[r²SCAN+U] NaSrVF6 in P312: average volume of sodium atoms by Bader partitioning = 7.7 Å3, average volume of strontium atoms by Bader partitioning = 17.9 Å3, average volume of vanadium atoms by Bader partitioning = 7.7 Å3, average volume of fluorine atoms by Bader partitioning = 16.5 Å3
[r²SCAN+rVV10] C28H26Cu2N6S4 in P-1: average volume of nitrogen atoms by Bader partitioning = 15.6 Å3, average volume of hydrogen atoms by Bader partitioning = 6.1 Å3, average volume of copper atoms by Bader partitioning = 13.6 Å3, average volume of carbon atoms by Bader partitioning = 10.0 Å3, average volume of sulfur atoms by Bader partitioning = 27.9 Å3
[r2SCAN meta-GGA] YMgSn2 in I-42m: average volume of yttrium atoms by Bader partitioning = 17.5 Å3, average volume of magnesium atoms by Bader partitioning = 8.0 Å3, average volume of tin atoms by Bader partitioning = 37.3 Å3
[r2SCAN meta-GGA] ScAl2Ge2 in P-3m1: average volume of scandium atoms by Bader partitioning = 12.3 Å3, average volume of aluminum atoms by Bader partitioning = 8.5 Å3, average volume of germanium atoms by Bader partitioning = 33.2 Å3